Computed values

[r²SCAN+rVV10] telluronevskite (Bi₃TeSe₂): absorptive part of the interband relative permittivity at 0.5 eV = 12, absorptive part of the interband relative permittivity at 0.75 eV = 11, absorptive part of the interband relative permittivity at 1 eV = 12, absorptive part of the interband relative permittivity at 1.25 eV = 11, absorptive part of the interband relative permittivity at 1.5 eV = 14, absorptive part of the interband relative permittivity at 2 eV = 25
[r²SCAN] CaMg4Si2 (P42/mnm): absorptive part of the interband relative permittivity at 3 eV = 17, absorptive part of the interband relative permittivity at 5 eV = 4.7
[r²SCAN] monoclinic CaPt₂Al₃ (C2/m): absorptive part of the interband relative permittivity at 0.5 eV = 121, absorptive part of the interband relative permittivity at 0.75 eV = 67, absorptive part of the interband relative permittivity at 1 eV = 47, absorptive part of the interband relative permittivity at 1.25 eV = 32, absorptive part of the interband relative permittivity at 1.5 eV = 21, absorptive part of the interband relative permittivity at 2 eV = 11
[r²SCAN] orthorhombic Fe₅B₆ (Cmmm): absorptive part of the interband relative permittivity at 3 eV = 13, absorptive part of the interband relative permittivity at 5 eV = 8.5